DFT results

formula, symmetry, theory, remark, magnetic moment per formula unit [μB]
AgSbTeO6, #163, r²SCAN, -, 0.00
Ca3NdTbTe3Se2, R3m, r²SCAN, 4f moments left out, 0.00
MoTe, #148, r²SCAN+rVV10, -, 0.00
Co7Cu, #225, PBEsol, another spin order may be lower, 11.21
CuCoMnSe3, #11, r²SCAN+rVV10, -, 1.30
Sm3O3(PO4), #12, r²SCAN, 4f moments left out, 0.00
melilite-type Ba2MnSi2O7, -, r²SCAN+U, -, 0.00
K4HfTe3Cl2, #11, r²SCAN+rVV10, -, 0.00
NiAs-type CuSn, -, rev-vdW-DF2, -, 0.00
Zr3Cu, #123, LDA, -, 0.00
ScGa(BO3)2, #148, PBE, -, 0.00
NaNb(BO3)2, #167, r²SCAN, -, 0.00
SrRuO3, P63/mmc, r²SCAN, -, 0.00
ZnAlAsSe, Pmm2, HSE06, -, 0.00
Ba4Fe3TiO12, #204, r²SCAN, -, 12.0
YFe3Co2, #65, r²SCAN, -, 10.59
TiReSe4, #187, LDA, -, 0.01
Gd2IrSi3, #191, PBE+U, another spin order may be lower, 10.69
AgZrNSe, #59, r²SCAN, -, 0.00
UPb2, Cmmm, TASK, another spin order may be lower, 3.11
BeAl2Ta2O9, #167, r²SCAN, -, 0.00
MgRhIrS4, Imma, r²SCAN, -, 0.00
RbHgCl3, #221, r²SCAN+rVV10, -, 0.00
CsRbNi2F8, #129, r²SCAN, -, 0.00
InTiO, #36, r²SCAN, -, 0.00
cubic strontium titanium oxide, -, r²SCANh, -, 0.00
K4CaCo3F12, #2, PBE+U, another spin order may be lower, 9.0
MnPt5, #65, WC, -, 4.41
Ti2FeIr, Fm-3m, r²SCAN, -, 0.87
full-Heusler FeCo2Ge, -, r²SCAN, -, 6.01
Na3Fe2O3(PO4), #1, PBE, -, 0.00
Na2Ho3F11, #1, r²SCAN, 4f moments left out, 0.00